Calculations on Mg4AgGa5 (space group P4/mmm) with r²SCAN yield a conventional cell volume of 180.5 Å³, a number of atoms in the cell of 10 and a volume per atom of 18.05 Å³. With r²SCAN, we obtain for CsIrSe$_2$ (space group R3m, No. 160) a conventional cell volume (hexagonal axes) of 308.4 Å³ and a number of atoms in the cell of 12. With r²SCAN, we obtain for LuBi$_7$Sb$_8$O$_{32}$ (space group C2, No. 5) a conventional cell volume (96 atoms) of 1248 Å³. With r²SCAN, we obtain for LaYNb$_2$O$_8$ (space group I$\bar{4}$, No. 82) a conventional cell volume of 317.5 Å³ and a number of formula units Z of 2. Calculations on WMoO6 (space group P2/c) with HSE06 yield a conventional cell volume of 446.1 Å³ and a number of formula units Z of 4. Calculations on Te4Bi3AsSe2 (space group Cm) with r2SCAN+D4+SOC yield a conventional cell volume of 634.2 Å³ and a number of formula units Z of 2. With PBEsol, we obtain for BaIr2Ga5 (space group Immm) a conventional cell volume (16 atoms) of 311.1 Å³. Calculations on Tc$_3$Mn$_4$Ga$_2$ (space group P$\bar{1}$, No. 2) with r²SCAN yield a conventional cell volume (18 atoms) of 251.1 Å³ and a volume per atom of 13.95 Å³. Calculations on TiPdCu (space group I4mm, No. 107) with PBEsol yield a conventional cell volume (Z = 2) of 83.69 Å³. Calculations on 2H-molybdenum(IV) selenide (space group P6$_3$/mmc, No. 194) with rev-vdW-DF2 yield a conventional cell volume of 123.1 Å³, a number of atoms in the cell of 6 and a volume per atom of 20.51 Å³. With r²SCAN, we obtain for Hf3Fe5P4 (space group Pm) a conventional cell volume (12 atoms) of 159.8 Å³. Calculations on L12 NbIr$_3$ with r²SCAN yield a conventional cell volume (Z = 1) of 59.28 Å³. With PET-OMat-S (machine-learned potential), we obtain for Fe12GaGe3 (space group Imm2) a conventional cell volume of 384.0 Å³ and a number of atoms in the cell of 32. Calculations on plumbous fluoride (space group Fm$\bar{3}$m, No. 225) with r²SCAN yield a conventional cell volume of 208.0 Å³, a number of formula units Z of 4 and a volume per atom of 17.33 Å³. With PBE, we obtain for ScGaN2 (space group P-3m1) a conventional cell volume of 128.0 Å³ and a number of atoms in the cell of 12. With PET-OMat-S (machine-learned potential), we obtain for MnFe (space group Cmmm, No. 65) a conventional cell volume of 134.1 Å³ and a number of formula units Z of 6.